Calculated properties

Task: estimate the LDA result for TiPt2S5Se (Cm) (-0.75% uniaxial strain along [100]).
Answer: calculated band gap Eg 0.5 eV

Q: What does PBEsol+DMFT give for orthorhombic Ru₂Rh₃Ag₃ (Pmm2)?
A: The calculated band gap Eg is 0.0 eV.

Task: estimate the HSE06 result for orthorhombic C₇H₁₆N₂O₉ (P2₁2₁2).
Answer: calculated band gap Eg 5.2 eV

Q: What does LDA give for Mg3ZnS2Se2 (P3m1) (on the lattice of Cd3ZnS2Se2)?
A: The calculated band gap Eg is 1.6 eV.

Task: estimate the B1WC result for HfSn2SSe5 (P3m1) (+1.5% uniaxial strain along [1-100], other dimensions held).
Answer: calculated band gap Eg 1.4 eV

Q: What does HSE06 give for FeCuO3 (R-3) (remark: doubtful)?
A: The calculated band gap Eg is 0.3 eV.

Q: What does HSEsol give for monoclinic MgBe₂Te₃ (Cc)?
A: The calculated band gap Eg is 2.6 eV.

Q: What does HSE06 give for orthorhombic CaGaSb (Pnma)?
A: The calculated band gap Eg is 0.4 eV.

Q: What does r²SCAN give for orthorhombic PtPdCo₃ (Imm2)?
A: The calculated band gap Eg is 0.0 eV.

Task: estimate the HSE06 result for triclinic AuSiF₆ (P1̄).
Answer: calculated band gap Eg 3.2 eV

Q: What does r²SCAN+rVV10 give for triclinic C₂₆H₃₄Ag₂N₁₀O₆ (P1̄)?
A: The calculated band gap Eg is 2.8 eV.

Q: What does DD-RSH-CAM with spin-orbit coupling give for orthorhombic MgCd₂S₃ (Cmc2₁)?
A: The calculated band gap Eg is 3.7 eV.